Computed values

K2Zn3SnP4 (C222, No. 21); r2SCAN+rVV10; conventional cell volume (20 atoms) 453.2 Å³; volume per atom 22.66 Å³
Pd2PtH2 (Imm2); DFT (r2SCAN); conventional cell volume (10 atoms) 105.1 Å³; volume per atom 10.51 Å³
KInH4 (Pnma, No. 62); DFT (r2SCAN); conventional cell volume (24 atoms) 404.9 Å³
VWS3Se (P3m1, No. 156); r2SCAN+D3(BJ); conventional cell volume 110.1 Å³; number of atoms in the cell 6
ZnHg2S3 (Cc); DFT (r2SCAN); conventional cell volume 568.1 Å³; number of formula units Z 4
Al2Se3S2 (Cm, No. 8); DFT (PBEsol); conventional cell volume (Z = 2) 312.0 Å³; volume per atom 22.29 Å³
wurtzite InSb; DFT (PBE); conventional cell volume (4 atoms) 146.1 Å³
ReVS3Te (Pmn21, No. 31); PBE+D3(BJ); conventional cell volume 219.0 Å³; number of atoms in the cell 12; volume per atom 18.25 Å³